{"compound": "F6PdSr", "space_group": "R-3m", "method": "PBEsol", "unit cell volume (hexagonal axes) [Å³]": 313.7, "number of atoms in the cell": 24}
{"compound": "TlZnGaO4", "space_group": "R3m", "method": "r2SCAN", "cell volume (hexagonal axes, 21 atoms) [Å³]": 256.6}
{"compound": "Pt2CuAl", "space_group": "P4/mmm", "method": "r2SCAN-L", "volume of the unit cell [Å³]": 56.02, "number of formula units Z": 1, "volume per atom [Å³]": 14.01}
{"compound": "GeMgO5Zn3", "space_group": "Imm2", "method": "PBEsol", "cell volume V (Z = 2) [Å³]": 252.6}
{"compound": "Ge2NiPtTi2", "space_group": "R3m", "method": "MACE-MPA-0 (machine-learned potential)", "unit-cell volume (hexagonal axes) [Å³]": 300.5, "number of atoms in the cell": 18}
{"compound": "CsF6Sb", "space_group": "R-3", "method": "r2SCAN", "remark": "doubtful", "volume of the unit cell (hexagonal axes) [Å³]": 426.5, "number of atoms in the cell": 24}
{"compound": "C2Sr", "space_group": "Cmce", "method": "r2SCAN", "unit cell volume [Å³]": 228.8, "number of atoms in the cell": 12}
{"compound": "Pb", "space_group": "Pm-3n", "method": "PBEsol", "cell volume [Å³]": 245.1, "number of atoms in the cell": 8}